Calculated properties

Crystal	Space group	Functional	Result
Sn3SeTe2	#164	DFT-r2SCAN	volume of the unit cell 182.4 Å³; number of atoms in the cell 6; volume per atom 30.40 Å³
PbAg2Se2	#164	DFT (LDA)	volume of the unit cell (5 atoms) 116.3 Å³